Formula; Space group; Case; Theory; Remark; Result; experiment
Mg3 Se4 Sn3 Te2; C2/m; -; DFT (PBEsol); -; formation energy -0.7 eV atom⁻¹; -
K2Pb(SO4)2; R-3m; N on O's site, site 6c at 0 0 0.33, in the growth that favours it most; r2SCAN with HSE06 band edges; -; "energy of formation for net charge +3 with the electron chemical potential at the VBM 0.63 eV; energy of formation for net charge +2 with the electron chemical potential at the VBM 0.59 eV; energy of formation for net charge +1 with the electron chemical potential at the VBM 2.12 eV; energy of formation for net charge 0 with the electron chemical potential at the VBM 3.72 eV; energy of formation for net charge -1 with the electron chemical potential at the VBM 5.82 eV"; -
Br1 La1 O1; P4/nmm; temperature: 600 K; r2SCAN meta-GGA; -; "cubic anharmonicity of the forces at classical thermal amplitudes as a percentage of the harmonic term 20; % of heat-carrying phonon scattering from 4ph processes 15; percent of lattice heat conduction due to interband phonon tunneling 8"; -
Ba1 Ga3 Mn1; Pm-3m; -; r2SCAN meta-GGA; -; average spin moment per Mn atom including induced moments 1.71 μB; -
Te1 Zn1; P4_2/mnm; (1 0 0) slab, 18.5-Å-thick slab; r2SCAN meta-GGA; -; surface energy γ 0.2 J/m^2; Te1 Zn1 (F-43m): surface energy 0.56 J/m² ((110) face, fracture energy, fracture experiments)
O4 Ta1 Tb1; C2/c; tantalum self-interstitial; r2SCAN with HSE06 band edges; further charges may be stable; "ZPL energy for hole capture by the +3 charge state 2.97 eV; reorganisation energy λ for hole capture by a centre of charge +3 0.89 eV; mean phonon energy ħω for hole capture at q = +3 54 meV; lower-bound Huang-Rhys factor for capture of a hole by the defect with charge +3 16.5; vertical emission energy for radiative hole capture by the +3 state 2.09 eV"; -
Mn1 O5 Zn4; I-4m2; temperature: 300; r2SCAN+U; without scattering by spins; "r2SCAN+U Boltzmann-transport lattice thermal conductivity κ_l along the highest-κ direction at 300 K 31.80 W m-1 K-1; average lattice thermal conductivity of the isotopically pure crystal at 300 K (BTE, r2SCAN+U) 31.45 W m-1 K-1; r2SCAN+U phonon thermal conductivity in the a direction at 300 K from Boltzmann transport theory 31.80 W m-1 K-1; b-axis lattice thermal conductivity κ_l at T = 300 K from Boltzmann transport theory at the r²SCAN+U level 31.80 W m-1 K-1; c-axis lattice thermal conductivity at 300 K from the Boltzmann transport equation with r2SCAN+U 25.04 W m-1 K-1"; -
Br1 Cs2 I5 Np1; I4mm; -; r2SCAN+rVV10; -; "electron mass m* in the basal (ab) plane 10 mₑ; electron effective mass along [001] 5.5 mₑ"; -
O8 Sn1 Sr2 Ti2; C2/m; at the lattice parameters of Ca2Ti2SnO8; r2SCAN+rVV10; -; computed minimum direct energy gap 3.489 eV; -
Ce1 S3; P2_1/m; -; HSE06 hybrid DFT; -; computed bandgap in the monolayer limit 1.70 eV; -
β-Tl3VO4; Imm2; -; HSE06 hybrid DFT; -; "computed E_g (direct) 3.82 eV; volumetric mass density 7.31 g/cm^3; decomposition energy ΔE_d (compound minus competing phases) 22 meV/atom"; -
TaFe9Al2; P4/mmm; -; r2SCAN meta-GGA; -; volumetric mass density 8.29 g/cm^3; -
Hf1 O5 Y2; Cmcm; -; r2SCAN meta-GGA; -; "electronic part of the relative permittivity (ε_el) 3.57; ionic dielectric constant 7.89; refractive index (RI) 1.89; birefringence 0.040; reflectance in the transparent region below the gap 0.095; clamped-ion polarisability 13.7 Å³ per formula unit"; -
Cs3 La1 N18; P-1; -; r2SCAN meta-GGA; -; "effective mass of holes at 13° to the bc-plane normal 7.7 mₑ; m_h* (15° from b) 23 mₑ"; -
BaZnO2; Pna21; (100) surface, 6.3 Å film; r2SCAN+D3(BJ); -; E_vac − E_CBM 1.0 eV; -
La1 Mg2 O6 Ta1; C2/m; -; HSE06 hybrid DFT; -; computed electronic band gap 4.6 eV; -
MnCoFe2; P4/mmm; 3 + 3 superlattice; PET-OMat-S (machine-learned potential); -; average volume per atom 11 Å³ per atom; -
Cs2 In1 Sc1 Te4; C2; -; r2SCAN meta-GGA; -; "lowest optical phonon frequency at Γ (imaginary shown as negative) 22.16 cm^-1; one-third of the trace of the high-frequency dielectric tensor 4.572; direction-averaged n(0) 2.138"; -
Ba6ZrS8; Fm-3m; (210) surface, ending in S over 2 Ba (out of Ba4S2) and S, from the bulk band edges; HSE06 hybrid DFT; -; E_vac − E_CBM 1.6 eV; -
Ga2 Ge1 N4 Sr1; Cc; -; r2SCAN meta-GGA; -; average volume per atom 13 Å³ per atom; -
Cl4 Cs2 I2 Pt1; I4/mmm; -; r2SCAN+rVV10; -; "ΔE_hull 30 meV/atom; cohesive energy E_c 3.11 eV atom⁻¹; volumetric mass density 4.95 g/cm^3; formation enthalpy with spin-orbit coupling -1.352 eV atom⁻¹"; -
Ag2 Cu1 F6 In1; P2_1/c; -; r2SCAN meta-GGA; -; "In 5p electron count per atom (filled states) 0.6; centroid of the occupied In 5p PDOS (E_F = 0) -7.19 eV; F 2p electron count per atom (filled states) 5.6; centroid of the occupied F 2p PDOS (E_F = 0) -6.31 eV"; -
β-As2Te3; -; -; rev-vdW-DF2; -; "ionisation energy of a free-standing layer 5.06 eV; areal magnetization of an isolated monolayer 0 μB per nm²; computed difference between the minimum direct gap and the fundamental band gap of the freestanding monolayer 0.06 eV; computed ΔE_g (free-standing 1L − bulk) 0.53 eV"; -
F1 Nb1 O4 Se1; P2_1/m; -; r2SCAN+rVV10; -; formation energy -2.1 eV atom⁻¹; -